First-principles data

r2SCAN with spin–orbit coupling gives LaBa2TlO5 (space group Cmc21) a spin splitting of the valence band of 57 meV, a conduction-band spin splitting Δc of 0.00 meV and a spin-splitting parameter α of the conduction band of 0.10 eV Å. r2SCAN with spin–orbit coupling predicts that C14H18N4O4 (space group P21/c) has a spin splitting of the valence band of 0.00 meV, a valence-band spin-splitting strength αv of 0.00 eV Å, a conduction-band spin splitting Δc of 0.00 meV and a spin-splitting parameter α of the conduction band of 0.00 eV Å.